According to LDA, IrNi<sub>3</sub>SiGe [#187] has a unit cell volume (6 atoms) of 70.57 Å³.
According to r2SCAN+SOC, Ag3VO4 [I-42m] has a conventional cell volume (Z = 2) of 242.5 Å³ and a volume per atom of 15.16 Å³.
At the GAM level, Sc<sub>3</sub>Co<sub>4</sub>Si<sub>4</sub> [#71] shows a unit cell volume of 295.0 Å³ and a number of atoms in the cell of 22.
At the r²SCAN level, Sr<sub>2</sub>GaRuO<sub>6</sub> [#124] shows a unit cell volume of 238.0 Å³ and a number of formula units Z of 2.